rVV10 predicts that molybdenum(V) fluoride in #15 has a unit cell volume (24 atoms) of 331.8 Å³.
PBEsol predicts that Sn3Si in #122 has a cell volume V (16 atoms) of 382.6 Å³ and a volume per atom of 23.92 Å³.
r2SCAN gives ErCrCoSi2 in #67 a unit cell volume of 309.6 Å³ and a number of atoms in the cell of 20.
r2SCAN+rVV10 predicts that Na3InCl6 in #163 has a volume of the unit cell of 497.0 Å³ and a number of atoms in the cell of 20.
HSE06 gives Ga5AlP4Sb2 in #25 a volume of the conventional unit cell of 275.9 Å³ and a number of atoms in the cell of 12.
r2SCAN+SOC predicts that NbWCN in #38 has a unit-cell volume of 170.7 Å³ and a number of atoms in the cell of 16.
r2SCAN predicts that Ta3MnPt12 in Im-3m has a cell volume V of 496.0 Å³ and a number of formula units Z of 2.
r2SCAN+U+rVV10 gives MoB2O6 in #31 a cell volume V of 205.2 Å³, a number of atoms in the cell of 18 and a volume per atom of 11.40 Å³.